Simulation summary

Task: estimate the r²SCAN+rVV10 result for monoclinic C8H12ClN3O3S (P2_1, no. 4).
Answer: cell volume 525.3 Å³ and number of formula units Z 2

Q: What does r²SCAN give for Ge2STe (I-42d)?
A: The cell volume is 412.2 Å³ and the number of atoms in the cell is 16.

Task: estimate the mBEEF result for rhombohedral ZrLa2MgO6 (R3, no. 146).
Answer: cell volume (hexagonal axes, 30 atoms) 399.2 Å³

Task: estimate the r²SCAN+U result for orthorhombic FeMg3Si2O8 (Pmc2_1, no. 26).
Answer: cell volume 294.6 Å³ and number of atoms in the cell 28

Q: What does PBEsol give for orthorhombic HgAg2SiS4 (Pmn2_1, no. 31)?
A: The cell volume is 347.5 Å³, the number of atoms in the cell is 16 and the volume per atom is 21.72 Å³.

Task: estimate the PBE result for trigonal Al2GaAsSb2 (P3m1, no. 156).
Answer: cell volume 166.8 Å³ and number of formula units Z 1

Q: What does HSE06 give for tetragonal Zn5Hg2O7 (I-4m2, no. 119)?
A: The cell volume is 373.1 Å³ and the number of formula units Z is 2.

Task: estimate the r²SCAN result for Ti27CuP16 (Cm).
Answer: cell volume 1296 Å³, number of formula units Z 2 and volume per atom 14.73 Å³

Task: estimate the SG4 result for Mo2H (I41/amd).
Answer: cell volume (24 atoms) 264.0 Å³ and volume per atom 11.00 Å³

Task: estimate the r²SCAN result for orthorhombic PtPd5Ni6 (Immm, no. 71).
Answer: cell volume (24 atoms) 310.6 Å³ and volume per atom 12.94 Å³

Task: estimate the r²SCAN result for rhombohedral CdSiCl6 (R-3, no. 148).
Answer: cell volume (hexagonal axes, Z = 3) 536.0 Å³ and volume per atom 22.33 Å³

Q: What does r²SCAN-L give for Sc2Pd2AgAu (Amm2)?
A: The cell volume (12 atoms) is 214.6 Å³ and the volume per atom is 17.89 Å³.

Task: estimate the SevenNet-0 (machine-learned potential) result for TiTaIn2 (P4/mmm).
Answer: cell volume (4 atoms) 77.29 Å³ and volume per atom 19.32 Å³

Q: What does rev-vdW-DF2 give for monoclinic SnPbCl4 (C2/m, no. 12)?
A: The cell volume (Z = 2) is 355.7 Å³.

Task: estimate the PBEsol result for Zr2TaCN (C2).
Answer: cell volume (Z = 4) 274.6 Å³ and volume per atom 13.73 Å³

Q: What does r²SCAN give for trigonal lead niobate (P-31m, no. 162)?
A: The cell volume is 130.3 Å³ and the number of atoms in the cell is 9.